{"compound": "CdAl4P4S", "space_group": "No. 82", "method": "r2SCAN", "cell volume V [Å³]": 425.2, "number of formula units Z": 2, "volume per atom [Å³]": 21.26}
{"compound": "PtBa", "space_group": "P63/mmc", "method": "LDA", "cell volume (Z = 2) [Å³]": 113.8}
{"compound": "Al6P2AsSb3", "space_group": "No. 156", "method": "MS1", "volume of the unit cell [Å³]": 305.9, "number of formula units Z": 1}
{"compound": "Sn5Ge3", "space_group": "No. 8", "method": "r2SCAN", "volume of the unit cell [Å³]": 486.2, "number of formula units Z": 2}
{"compound": "elpasolite Rb2NaYF6", "space_group": "Fm-3m", "method": "PET-MAD-S 1.6+D3(BJ) (machine-learned potential)", "volume of the unit cell (40 atoms) [Å³]": 678.3}
{"compound": "AcSc(BO3)2", "space_group": "No. 148", "method": "r2SCAN", "volume of the conventional unit cell (hexagonal axes) [Å³]": 368.4, "number of atoms in the cell": 30}
{"compound": "Au3Cu", "space_group": "No. 194", "method": "PBEsol", "unit cell volume (8 atoms) [Å³]": 125.6}
{"compound": "WS2", "space_group": "P63/mmc", "method": "PBE+D3(BJ)", "conventional cell volume (6 atoms) [Å³]": 104.6}
{"compound": "BaV2O6·H2O", "space_group": "No. 19", "method": "r²SCAN0", "cell volume (Z = 4) [Å³]": 644.6}
{"compound": "Pb4SnS4Se", "space_group": "No. 107", "method": "PBE", "unit cell volume (Z = 2) [Å³]": 550.1}
{"compound": "Mg2Ti4O9", "space_group": "No. 147", "method": "r2SCAN", "unit cell volume (Z = 2) [Å³]": 309.3}
{"compound": "Cd2HfZrO6", "space_group": "No. 225", "method": "SevenNet-l3i5 (machine-learned potential)", "volume of the unit cell [Å³]": 563.7, "number of formula units Z": 4, "volume per atom [Å³]": 14.09}
{"compound": "MgZnTe2", "space_group": "No. 122", "method": "r2SCAN", "volume of the unit cell [Å³]": 498.1, "number of formula units Z": 4}
{"compound": "Cs2ThCl6", "space_group": "No. 225", "method": "PET-OMat-S+D3(BJ) (machine-learned potential)", "cell volume [Å³]": 1245, "number of atoms in the cell": 36}
{"compound": "ZnSiO3", "space_group": "No. 161", "method": "r²SCAN+D3(BJ)-ATM", "cell volume (hexagonal axes, 30 atoms) [Å³]": 249.7, "volume per atom [Å³]": 8.324}
{"compound": "SrAlGeH", "space_group": "No. 156", "method": "PBE", "cell volume [Å³]": 78.91, "number of formula units Z": 1}